| formula | space group | method | result |
|---|---|---|---|
| ordered SnZr₀.₅Ti₀.₅O₃ | R3m | DFT (PBEsol) | volume of the conventional unit cell (hexagonal axes, 30 atoms) 400.5 Å³; volume per atom 13.35 Å³ |
| GaN | P-6m2 | r²SCAN+rVV10 | cell volume V 52.65 Å³; number of atoms in the cell 4 |
| AlSrP | P4/nmm | DFT (PBE) | cell volume (6 atoms) 163.5 Å³ |
| NiZr₂Ge | P2₁/m | hybrid DFT (HSE06) | volume of the unit cell 142.3 Å³; number of atoms in the cell 8 |
| CsRbPtAs2 | Cmcm | r²SCAN+rVV10 | volume of the conventional unit cell (20 atoms) 622.2 Å³ |
| FeB-type YNi | Pnma | PBE+D3 | cell volume V (Z = 4) 155.8 Å³ |
| Sn₃RuSr | I4mm | DFT (r2SCAN) | unit cell volume 258.9 Å³; number of formula units Z 2; volume per atom 25.89 Å³ |
| ZnAl2GeN4 | Pmn21 | DFT (r2SCAN) | cell volume V 174.2 Å³; number of formula units Z 2 |
| WPbLi₂O₆ | P4/m | PBE+U | cell volume V (Z = 1) 123.6 Å³ |
| Ti3P-type La₃Ge | P4₂/n | DFT (r2SCAN) | unit cell volume 1035 Å³; number of atoms in the cell 32; volume per atom 32.34 Å³ |
| BiSn | R3m | hybrid DFT (HSE06) | volume of the unit cell (hexagonal axes) 452.5 Å³; number of atoms in the cell 12 |
| vacancy-ordered double perovskite Rb₂SeBr₆ | Fm3̄m | hybrid DFT (HSE06) | unit-cell volume (Z = 4) 1241 Å³ |
| TiCaN₂ | Pmmn | r²SCANh | unit cell volume 106.5 Å³; number of atoms in the cell 8 |
| ScZnCaNaSi₄O₁₂ | C2 | DFT (r2SCAN) | cell volume V 448.8 Å³; number of formula units Z 2 |
| Zn₂HgCd₃S₆ | P3m1 | PET-MAD-S 1.6 (machine-learned potential) | unit-cell volume 282.1 Å³; number of atoms in the cell 12; volume per atom 23.51 Å³ |
| cubic pyrochlore bismuth pyrotitanate | - | DFT (PBEsol) | cell volume V (Z = 8) 1092 Å³ |
| D019 SnNi₃ | - | DFT (PBE) | unit cell volume 104.1 Å³; number of formula units Z 2 |
| W2MoS6O3 | Cmmm | DFT (PBEsol) | volume of the unit cell 542.6 Å³; number of formula units Z 2 |
| Zr3NiPdPtAl3 | P-6 | DFT (r2SCAN) | unit cell volume (9 atoms) 153.9 Å³ |
| Se₄O₉ | R3̄ | r²SCAN+D3(BJ)-ATM | conventional cell volume (hexagonal axes, Z = 6) 986.9 Å³ |
| Zn₂AuInNi₄ | Cmmm | DFT (r2SCAN) | unit cell volume (Z = 2) 210.1 Å³; volume per atom 13.13 Å³ |
| KNaZnTe2 | I-4m2 | r²SCAN+D3(BJ)-ATM | cell volume V 306.9 Å³; number of formula units Z 2 |
| InGa6N7 | R3m | PET-OMAD-S+D3(BJ) (machine-learned potential) | unit-cell volume (hexagonal axes, 42 atoms) 492.8 Å³ |
| NiCu₃Ba₂P₈ | P4̄m2 | DFT (PBEsol) | cell volume (14 atoms) 253.4 Å³; volume per atom 18.10 Å³ |